Simulation summary

crystal  space group  functional  size of the Ge NMR quadrupolar coupling CQ [MHz]  highest NQR transition frequency for Ge [MHz]  Vzz(I) [×10²¹ V/m²]  EFG asymmetry parameter η at the I site  size of the I NMR quadrupolar coupling CQ [MHz]  highest NQR transition frequency for I [MHz]
ThGeI6  P-31m  r2SCAN+rVV10  10.3  1.72  22.1  0.98  367  97.5